Computed values

We ran HSE06 + SOC on electrons in BaSn (space group Cmcm) and found that its maximum power factor per unit relaxation time (PF/τ) at 300 K is 1.2 ×10¹⁰ W/(m K² s), its maximum power factor per unit relaxation time (PF/τ) at 600 K is 7.7 ×10¹⁰ W/(m K² s) and its maximum power factor per unit relaxation time (PF/τ) at 900 K is 15 ×10¹⁰ W/(m K² s).
When amorphous GeSiO$_{4}$/4H-SiC is calculated with r2SCAN with hybrid band edges (remark: a learned potential made the glass), the hole tunneling barrier is 3.893 eV.
When ZrSc$_{5}$Ru$_{2}$Pt$_{4}$ (space group #139) is calculated with SG4, the atomic volume is 17.0 Å^3/atom.
We ran r²SCAN on Zr$_{6}$Co$_{2}$Al (space group #71) and found that its maximum spin moment within an atomic sphere is 0.58 μB.